Simulation summary

1. CoAlVO₅ (C2/c, #15): r²SCAN+U total spin moment per formula unit 0.00 μB
2. Ru₃Ge (Fm3̄m, #225): LDA (VWN) (remark: another spin order may be lower) total spin moment per formula unit 1.07 μB
3. PrMg₆Pt₃ (Amm2, #38): r2SCAN (remark: 4f moments left out) total spin moment per formula unit 0.00 μB
4. BaLaCuTiO₆ (P4/mmm, #123): r2SCAN total spin moment per formula unit 0.00 μB
5. MnCl₃ (R3̄, #148): r2SCAN total spin moment per formula unit 4.0 μB
6. NaHgF3 (R3c): r2SCAN total spin moment per formula unit 0.00 μB
7. Ruddlesden–Popper Sr₃Ti₂O₇: r2SCAN total spin moment per formula unit 0.00 μB
8. Mg₂RuO₄ (P4₁22, #91): r2SCAN total spin moment per formula unit 0.00 μB
9. MgAg₂MnO₄ (P2/m, #10): PBEsol (remark: other calculations of this phase find no net moment) total spin moment per formula unit 3.00 μB
10. Mo2B (Cmcm): r2SCAN total spin moment per formula unit 0.00 μB
11. Na₄Gd₂O₅ (I4/mmm, #139): r2SCAN total spin moment per formula unit 0.00 μB
12. Ag₄RuO₅ (P1̄, #2): r2SCAN total spin moment per formula unit 0.00 μB